Computed values

perovskite KMgF3 | HSE06@PBE | calculated band gap: 9.5 eV
CaNi2Ga3 (space group Cmcm, orthorhombic) | DFT-r2SCAN | average volume per atom: 16 A^3/atom
Cs2PtAs2 (space group Pnma, orthorhombic) | DFT-HSE06 | calculated direct band gap: 1.93 eV
Cs2ScTaTe6 (space group Fm-3m, cubic) | DFT-r2SCAN | formation enthalpy: -0.8 eV/atom
Ca3FeIrO6 (space group R-3c, rhombohedral) | r2SCAN with spin-orbit coupling, self-consistent | self-consistent r2SCAN magnetocrystalline anisotropy constant K: 2.39 MJ/m³ | MAE per magnetic atom (r2SCAN, self-consistent): 1.962 meV
Sr2H2IBr (space group P4/nmm) | DFT-r2SCAN | electronic dielectric permittivity ε_el (r2SCAN meta-GGA): 3.89
AgCuAl2 (space group P3m1, trigonal) | DFT-r2SCAN | lowest zone-centre optic mode frequency (negative when imaginary): 71.08 cm-1
Na2Zr(BO3)2 (space group R-3) | DFT-HSE06 | calculated band gap: 6.3 eV